Simulation summary

When CeAgTlBr6 (No. 163) is calculated with r2SCAN+rVV10, the electron density-of-states effective mass is 39 m₀, the NC (300 K) is 6.1e+21 cm^-3, the energy difference between the first and second conduction bands is 0.00 eV, the hole effective mass mh* is 1.7 m₀, the valence band DOS mass is 2.4 m₀ and the NV (300 K) is 9.5e+19 cm^-3. When LaCrF7 (P21/c) is calculated with r2SCAN+U, the electron density-of-states effective mass is 17 m₀, the NC (300 K) is 1.8e+21 cm^-3, the energy separation to the next conduction band of the same spin is 0.00 eV, the opposite-spin CB edge relative to the overall CB minimum is 1.48 eV, the hole effective mass mh* is 18 m₀ and the valence band DOS mass is 13 m₀. We ran r2SCAN+U on RuCoSr2O6 (No. 12) and found that its electron density-of-states effective mass is 6.1 m₀, its NC (300 K) is 3.8e+20 cm^-3, its energy separation to the next conduction band of the same spin is 0.01 eV, its hole effective mass mh* is 2.2 m₀, its valence band DOS mass is 3.0 m₀ and its NV (300 K) is 1.3e+20 cm^-3. When Rb4H2S (No. 141) is calculated with r2SCAN+rVV10, the electron density-of-states effective mass is 9.5 m₀, the NC (300 K) is 7.3e+20 cm^-3, the energy difference between the first and second conduction bands is 0.07 eV, the hole effective mass mh* is 19 m₀, the valence band DOS mass is 22 m₀ and the NV (300 K) is 2.5e+21 cm^-3. We ran r2SCAN+rVV10 on AgLaFr2Br6 (No. 225) and found that its electron density-of-states effective mass is 27 m₀, its NC (300 K) is 3.6e+21 cm^-3, its energy difference between the first and second conduction bands is 0.01 eV, its hole effective mass mh* is 0.86 m₀, its valence band DOS mass is 7.3 m₀ and its NV (300 K) is 4.9e+20 cm^-3. When Li4NiPtO6 (C2) is calculated with r2SCAN+U, the electron density-of-states effective mass is 2.5 m₀, the NC (300 K) is 9.7e+19 cm^-3, the energy difference between the first and second conduction bands is 0.24 eV, the hole effective mass mh* is 3.2 m₀, the valence band DOS mass is 3.1 m₀ and the NV (300 K) is 1.4e+20 cm^-3. We ran DFT-r2SCAN on Pb2V2O7 (P21/c) and found that its electron density-of-states effective mass is 6.4 m₀, its NC (300 K) is 4.1e+20 cm^-3, its energy difference between the first and second conduction bands is 0.00 eV, its hole effective mass mh* is 4.1 m₀, its valence band DOS mass is 6.1 m₀ and its NV (300 K) is 3.8e+20 cm^-3. When PmHICl (No. 160) is calculated with r2SCAN+rVV10, the electron density-of-states effective mass is 5.8 m₀, the NC (300 K) is 3.5e+20 cm^-3, the energy difference between the first and second conduction bands is 0.00 eV, the hole effective mass mh* is 1.4 m₀, the valence band DOS mass is 3.4 m₀ and the NV (300 K) is 1.6e+20 cm^-3. When Au3ScO6 (P-1) is calculated with DFT-r2SCAN, the electron density-of-states effective mass is 6.0 m₀, the NC (300 K) is 3.6e+20 cm^-3, the energy difference between the first and second conduction bands is 0.18 eV, the hole effective mass mh* is 2.1 m₀, the valence band DOS mass is 2.2 m₀ and the NV (300 K) is 8.1e+19 cm^-3. We ran r2SCAN+rVV10 on CeLiCsCl6 (No. 163) and found that its electron density-of-states effective mass is 39 m₀, its NC (300 K) is 6.1e+21 cm^-3, its energy difference between the first and second conduction bands is 0.00 eV, its hole effective mass mh* is 16 m₀, its valence band DOS mass is 13 m₀ and its NV (300 K) is 1.2e+21 cm^-3. When AlNaCs2Br6 (No. 164) is calculated with r2SCAN+rVV10, the electron density-of-states effective mass is 0.54 m₀, the NC (300 K) is 1e+19 cm^-3, the energy difference between the first and second conduction bands is 1.85 eV, the hole effective mass mh* is 1.9 m₀, the valence band DOS mass is 1.9 m₀ and the NV (300 K) is 6.3e+19 cm^-3. We ran DFT-r2SCAN on Pt3Ta2Se8 (No. 55) and found that its electron density-of-states effective mass is 0.70 m₀, its NC (300 K) is 1.5e+19 cm^-3, its energy difference between the first and second conduction bands is 0.21 eV, its hole effective mass mh* is 2.1 m₀, its valence band DOS mass is 3.1 m₀ and its NV (300 K) is 1.4e+20 cm^-3. When norrishite (K0.5Li0.5MnSi2O6) is calculated with r2SCAN+U, the electron density-of-states effective mass is 18 m₀, the NC (300 K) is 2e+21 cm^-3, the energy separation to the next conduction band of the same spin is 1.52 eV, the valence band DOS mass is 24 m₀, the NV (300 K) is 2.9e+21 cm^-3 and the ΔE to next VB (same spin) is 0.60 eV. When NiN6H12O4 (No. 12) is calculated with r2SCAN+U+rVV10, the electron density-of-states effective mass is 5.9 m₀, the NC (300 K) is 3.6e+20 cm^-3, the energy separation to the next conduction band of the same spin is 0.10 eV, the opposite-spin CB edge relative to the overall CB minimum is 0.07 eV, the hole effective mass mh* is 5.8 m₀ and the valence band DOS mass is 5.3 m₀. When CoZnSi2O6 (No. 15) is calculated with r2SCAN+U, the electron density-of-states effective mass is 20 m₀, the NC (300 K) is 2.2e+21 cm^-3, the energy separation to the next conduction band of the same spin is 0.00 eV, the hole effective mass mh* is 17 m₀, the valence band DOS mass is 13 m₀ and the NV (300 K) is 1.2e+21 cm^-3. We ran DFT-r2SCAN on Ta2AcRbO7 (No. 123) and found that its electron density-of-states effective mass is 1.5 m₀, its NC (300 K) is 4.5e+19 cm^-3, its energy difference between the first and second conduction bands is 0.03 eV, its hole effective mass mh* is 2.4 m₀, its valence band DOS mass is 5.3 m₀ and its NV (300 K) is 3.1e+20 cm^-3. We ran DFT-r2SCAN on YLaNa2O4 (No. 10) and found that its electron density-of-states effective mass is 0.75 m₀, its NC (300 K) is 1.6e+19 cm^-3, its energy difference between the first and second conduction bands is 0.18 eV, its hole effective mass mh* is 1.6 m₀, its valence band DOS mass is 2.2 m₀ and its NV (300 K) is 8.1e+19 cm^-3. When SrTlSeCl (No. 160) is calculated with r2SCAN+rVV10, the electron density-of-states effective mass is 0.33 m₀, the NC (300 K) is 4.7e+18 cm^-3, the energy difference between the first and second conduction bands is 2.09 eV, the hole effective mass mh* is 1.1 m₀, the valence band DOS mass is 1.3 m₀ and the NV (300 K) is 3.8e+19 cm^-3. We ran DFT-r2SCAN on Ba2Ag2ZnO2Se2 (I4/mmm) and found that its electron density-of-states effective mass is 0.17 m₀, its NC (300 K) is 1.7e+18 cm^-3, its energy difference between the first and second conduction bands is 2.03 eV, its hole effective mass mh* is 0.80 m₀, its valence band DOS mass is 1.8 m₀ and its NV (300 K) is 5.8e+19 cm^-3. We ran r2SCAN+rVV10 on C15H13ClO4 (No. 2) and found that its electron density-of-states effective mass is 4.7 m₀, its NC (300 K) is 2.6e+20 cm^-3, its energy difference between the first and second conduction bands is 0.13 eV, its hole effective mass mh* is 20 m₀, its valence band DOS mass is 10 m₀ and its NV (300 K) is 8e+20 cm^-3. We ran DFT-r2SCAN on Mn3Si2Se6 (No. 163) and found that its electron density-of-states effective mass is 1.6 m₀, its NC (300 K) is 5e+19 cm^-3, its energy separation to the next conduction band of the same spin is 0.00 eV, its opposite-spin CB edge relative to the overall CB minimum is 0.37 eV, its hole effective mass mh* is 1.3 m₀ and its valence band DOS mass is 2.0 m₀. When RbGdSe2O8 (No. 12) is calculated with DFT-r2SCAN, the electron density-of-states effective mass is 0.44 m₀, the NC (300 K) is 7.2e+18 cm^-3, the energy separation to the next conduction band of the same spin is 1.15 eV, the opposite-spin CB edge relative to the overall CB minimum is 0.10 eV, the hole effective mass mh* is 7.5 m₀ and the valence band DOS mass is 11 m₀. We ran r2SCAN+rVV10 on MnCu2GeTe4 (No. 121) and found that its electron density-of-states effective mass is 0.45 m₀, its NC (300 K) is 7.6e+18 cm^-3, its energy separation to the next conduction band of the same spin is 0.73 eV, its hole effective mass mh* is 0.64 m₀, its valence band DOS mass is 0.92 m₀ and its NV (300 K) is 2.2e+19 cm^-3. We ran DFT-r2SCAN on TlRbSO4 (No. 63) and found that its electron density-of-states effective mass is 0.66 m₀, its NC (300 K) is 1.3e+19 cm^-3, its energy difference between the first and second conduction bands is 0.95 eV, its hole effective mass mh* is 1.2 m₀, its valence band DOS mass is 2.3 m₀ and its NV (300 K) is 8.7e+19 cm^-3. When LaZnBiO (P4/nmm) is calculated with DFT-r2SCAN, the electron density-of-states effective mass is 0.33 m₀, the NC (300 K) is 4.7e+18 cm^-3, the energy difference between the first and second conduction bands is 1.04 eV, the hole effective mass mh* is 0.29 m₀, the valence band DOS mass is 1.7 m₀ and the NV (300 K) is 5.5e+19 cm^-3. We ran r2SCAN+rVV10 on C29H28O4 (No. 82) and found that its electron density-of-states effective mass is 9.4 m₀, its NC (300 K) is 7.2e+20 cm^-3, its energy difference between the first and second conduction bands is 0.16 eV, its hole effective mass mh* is 14 m₀, its valence band DOS mass is 13 m₀ and its NV (300 K) is 1.2e+21 cm^-3. When ordered Mg0.25Cd0.75O (No. 215) is calculated with DFT-r2SCAN, the electron density-of-states effective mass is 0.18 m₀, the NC (300 K) is 2e+18 cm^-3, the energy difference between the first and second conduction bands is 4.80 eV, the hole effective mass mh* is 2.6 m₀, the valence band DOS mass is 9.3 m₀ and the NV (300 K) is 7.1e+20 cm^-3. We ran r2SCAN+U+rVV10 on VCuCs2Cl6 (No. 164) and found that its electron density-of-states effective mass is 1.3 m₀, its NC (300 K) is 3.8e+19 cm^-3, its energy separation to the next conduction band of the same spin is 1.79 eV, its opposite-spin CB edge relative to the overall CB minimum is 1.46 eV, its hole effective mass mh* is 19 m₀ and its valence band DOS mass is 14 m₀. When TaF5 (tantalum pentafluoride) (No. 62) is calculated with r2SCAN+rVV10, the electron density-of-states effective mass is 13 m₀, the NC (300 K) is 1.2e+21 cm^-3, the energy difference between the first and second conduction bands is 0.00 eV, the hole effective mass mh* is 19 m₀, the valence band DOS mass is 32 m₀ and the NV (300 K) is 4.5e+21 cm^-3. We ran DFT-r2SCAN on HoTeO3Cl (No. 62) and found that its electron density-of-states effective mass is 8.6 m₀, its NC (300 K) is 6.4e+20 cm^-3, its energy difference between the first and second conduction bands is 0.00 eV, its hole effective mass mh* is 4.6 m₀, its valence band DOS mass is 8.8 m₀ and its NV (300 K) is 6.6e+20 cm^-3. We ran DFT-r2SCAN on PdMnS4 (No. 74) and found that its electron density-of-states effective mass is 1.0 m₀, its NC (300 K) is 2.5e+19 cm^-3, its energy separation to the next conduction band of the same spin is 0.00 eV, its hole effective mass mh* is 0.82 m₀, its valence band DOS mass is 1.2 m₀ and its NV (300 K) is 3.4e+19 cm^-3. We ran DFT-r2SCAN on Ta2Sm2O7Cl2 (No. 12) and found that its electron density-of-states effective mass is 4.1 m₀, its NC (300 K) is 2.1e+20 cm^-3, its energy difference between the first and second conduction bands is 0.19 eV, its hole effective mass mh* is 2.7 m₀, its valence band DOS mass is 7.1 m₀ and its NV (300 K) is 4.7e+20 cm^-3.